Within revTPSS, NbRhSi [Pnma] is found to have a total spin moment of 0.00 μB/formula unit.
Within r2SCAN+rVV10, BeHF [P21/c] is found to have a magnetic moment per formula unit of 0.00 μB.
Within r2SCAN+rVV10, cubic Ca3SbP [No. 221] is found to have a magnetic moment of 0.00 μB/formula unit.
Within r2SCAN+U+rVV10, orthorhombic Cs2CoO3 [No. 63] is found to have a magnetic moment of 0.00 μB/formula unit.